r2SCAN predicts that Sn-119 Mossbauer data on SrRh4Sn6 (I-42m) has a ⟨δ⟩ relative to CaSnO3 or SnO2 of 1.92 mm/s. r2SCAN gives Sn-119 Mossbauer data on La4Ni2Sn5 (C2/m) a ⟨δ⟩ relative to CaSnO3 or SnO2 of 1.91 mm/s. r2SCAN predicts that Sn-119 Mossbauer data on Sr2Pt4Sn3Si (P-4m2) has a ⟨δ⟩ relative to CaSnO3 or SnO2 of 1.68 mm/s. r2SCAN predicts that Sn-119 Mossbauer data on Pd15PtSn4 (P4/mmm) has a ⟨δ⟩ relative to CaSnO3 or SnO2 of 1.63 mm/s. r2SCAN gives Sn-119 Mossbauer data on YPd15Sn4 (P4/mmm) a ⟨δ⟩ relative to CaSnO3 or SnO2 of 1.72 mm/s. r2SCAN gives Sn-119 Mossbauer data on Zr5Sn4 (P6_3/mcm) a ⟨δ⟩ relative to CaSnO3 or SnO2 of 1.75 mm/s. r2SCAN gives Sn-119 Mossbauer data on HfTi3Sn2C2 (P3m1) a ⟨δ⟩ relative to CaSnO3 or SnO2 of 2.04 mm/s. r2SCAN gives the 119Sn Mössbauer spectrum of YSn3 (Cmcm) a ⟨δ⟩ relative to CaSnO3 or SnO2 of 2.19 mm/s. r2SCAN predicts that Sn-119 Mossbauer data on Pt12CuSn3 (P4/mmm) has a ⟨δ⟩ relative to CaSnO3 or SnO2 of 1.40 mm/s. r2SCAN predicts that Sn-119 Mossbauer data on La4AgSn8 (Pmm2) has a ⟨δ⟩ relative to CaSnO3 or SnO2 of 2.15 mm/s. r2SCAN predicts that Sn-119 Mossbauer data on Ca5Cu2Sn5 (Immm) has a ⟨δ⟩ relative to CaSnO3 or SnO2 of 1.99 mm/s. r2SCAN predicts that Sn-119 Mossbauer data on La2Ni3AuSn4 (P-4m2) has a ⟨δ⟩ relative to CaSnO3 or SnO2 of 1.71 mm/s. r2SCAN predicts that Sn-119 Mossbauer data on Ca2Rh2GaSn3 (Cm) has a ⟨δ⟩ relative to CaSnO3 or SnO2 of 1.83 mm/s. r2SCAN gives Sn-119 Mossbauer data on Sr3Au2Sn7 (P2/m) a ⟨δ⟩ relative to CaSnO3 or SnO2 of 2.33 mm/s. r2SCAN predicts that Sn-119 Mossbauer data on Na4Sn3F10 (C2/c) has a ⟨δ⟩ relative to CaSnO3 or SnO2 of 3.01 mm/s.